PET-MAD-S 1.6 (machine-learned potential) gives Cu2PbS2Se in Imm2, orthorhombic (remark: without LO-TO splitting) a highest optical phonon frequency at Γ of 295 1/cm.